Calculated properties

formula & symmetry & theory & result \\
\hline
Si$_3$Bi$_4$ & P-43m, cubic & PET-OMat-S (machine-learned potential) & cell volume (Z = 1) 226.7 Å³; volume per atom 32.39 Å³ \\
Be3Zn3TeSe5 & Cm & MACE-MPA-0 (machine-learned potential) & conventional cell volume (24 atoms) 516.6 Å³; volume per atom 21.53 Å³ \\
GeBr$_4$ & I-42m, tetragonal & HSE06+D3 & volume of the unit cell (Z = 2) 389.9 Å³; volume per atom 38.99 Å³ \\
TiPd6Te & P4/mmm & DFT-r2SCAN & unit cell volume 126.5 Å³; number of formula units Z 1 \\
Fe$_3$N & P6$_3$22, hexagonal & SevenNet-0 (machine-learned potential) & unit-cell volume (8 atoms) 81.06 Å³ \\
Gd$_3$Te$_4$ & C2/m, monoclinic & DFT-r2SCAN & unit cell volume (Z = 2) 478.8 Å³; volume per atom 34.20 Å³ \\
Ti$_6$PdZn & F4$_1$32, cubic & r2SCAN+rVV10 & cell volume (Z = 8) 1018 Å³ \\
Na$_2$RaSiS$_4$ & I-42m, tetragonal & OFR2 & volume of the conventional unit cell (16 atoms) 393.2 Å³ \\